First-principles data

| Compound | Symmetry | System | Functional | Remark | Surface energy per unit area [J/m²] |
|---|---|---|---|---|---|
| Sr2Cu3O4Cl2 | I4/mmm | (001) surface | r2SCAN | may be polar | 1.1 |
| monoclinic ordered Mg0.5Zn0.5SiO3(001) surface | C2/c, no. 15 | 5.0 Å thick film | MACE-MPA-0 (machine-learned potential) | - | 1.2 |
| Cs5CuNi2Al2O10 | P1 | (011) surface | r2SCAN | - | 0.3 |
| monoclinic Au3 Pd8(100) surface | C2/m, no. 12 | 8.5 Å thick film | SG4 | doubtful: it includes the strain energy of another functional's geometry | 1.9 |
| orthorhombic B2 C14 Ca1(010) surface | Fmm2, no. 42 | - | r2SCAN | may be polar | 0.6 |
| cubic Al1 Co2 Sn1(110) surface | Fm-3m, no. 225 | - | r2SCAN | - | 1.4 |
| orthorhombic ordered Mg0.75Zn0.25S(100) surface | Pmn21, no. 31 | - | r2SCAN | - | 0.6 |